Ti5Ir (P4/mmm, tetragonal)
functional: LDA
remark: doubtful: it includes the strain energy of another functional's geometry
energy relative to the C2/m structure: 43.54 meV/atom

GdO2 (Fm-3m, cubic)
functional: PBEsol
energy relative to the C2/m structure: 178.6 meV/atom
Poisson's ratio (Hill average): 0.374
longitudinal speed of sound in a polycrystal: 4.961 km/s
transverse speed of sound in a polycrystal: 2.223 km/s
elastic Debye temperature: 317.6 K